First-principles data

r2SCAN run on SmSF (space group P4/nmm) finished: volume of the conventional unit cell (6 atoms) = 105.2 Å³
AM05 run on LiNbO3 (space group Pm-3m) finished: volume of the conventional unit cell (Z = 1) = 60.90 Å³
r2SCAN run on Ti2V4W3 (space group P-3m1) finished: volume of the conventional unit cell (Z = 1) = 133.1 Å³
r2SCAN run on Fe2Co5 (space group C2/m) finished: volume of the conventional unit cell = 157.1 Å³, number of atoms in the cell = 14
HSE06+D3 run on NaO2 (space group C2/c) finished: volume of the conventional unit cell = 154.4 Å³, number of atoms in the cell = 12, volume per atom = 12.87 Å³
r2SCAN run on SrRhIrSn2 (space group P4/nmm) finished: volume of the conventional unit cell = 221.3 Å³, number of formula units Z = 2
PBEsol run on LuN (space group Fm-3m) finished: volume of the conventional unit cell = 104.5 Å³, number of formula units Z = 4
r2SCAN run on Pd4AuHgAs (space group P4/mmm) finished: volume of the conventional unit cell = 117.0 Å³, number of formula units Z = 1
r2SCAN run on Ir2ZnAl (space group Fm-3m) finished: volume of the conventional unit cell (Z = 4) = 215.1 Å³
r²SCAN+D3(BJ) run on LiTlO (space group Pmmn) finished: volume of the conventional unit cell = 97.64 Å³, number of atoms in the cell = 6
r2SCAN run on Ba2SmCu4O8 (space group Cmmm) finished: volume of the conventional unit cell (Z = 2) = 408.9 Å³
LDA run on Ba4Sb2O (space group I4mm) finished: volume of the conventional unit cell (Z = 2) = 478.7 Å³, volume per atom = 34.19 Å³
r2SCAN run on Sn2GeSi (space group P2/m) finished: volume of the conventional unit cell = 231.9 Å³, number of formula units Z = 2
r²SCAN+rVV10 run on Ca5P3 (space group Pnma) finished: volume of the conventional unit cell = 786.9 Å³, number of formula units Z = 4
r2SCAN run on Nb2Si3C5 (space group R3m) finished: volume of the conventional unit cell (hexagonal axes, 30 atoms) = 355.3 Å³, volume per atom = 11.84 Å³
PBEsol run on WCu (space group R-3m) finished: volume of the conventional unit cell (hexagonal axes, 6 atoms) = 83.28 Å³
N12 run on brookite (TiO2) finished: volume of the conventional unit cell (Z = 8) = 253.4 Å³, volume per atom = 10.56 Å³
r2SCAN run on Al3Ga3P4As2 (space group P3m1) finished: volume of the conventional unit cell = 253.9 Å³, number of atoms in the cell = 12, volume per atom = 21.16 Å³
r2SCAN run on SrEuZr2O6 (space group Imm2) finished: volume of the conventional unit cell (20 atoms) = 277.0 Å³, volume per atom = 13.85 Å³
r2SCAN run on NaSrHfNbO6 (space group F-43m) finished: volume of the conventional unit cell (Z = 4) = 526.8 Å³, volume per atom = 13.17 Å³
GAM run on Al4NP2As (space group Pm) finished: volume of the conventional unit cell = 146.1 Å³, number of atoms in the cell = 8, volume per atom = 18.27 Å³
r²SCAN+U run on Mg2NiO3 (space group C2/m) finished: volume of the conventional unit cell (24 atoms) = 221.5 Å³, volume per atom = 9.230 Å³
PBEsol run on beta-Si3N4 (space group P63/m) finished: volume of the conventional unit cell (Z = 2) = 146.7 Å³
r2SCAN run on Na2Ta4O11 (space group R-3c) finished: volume of the conventional unit cell (hexagonal axes, Z = 6) = 1226 Å³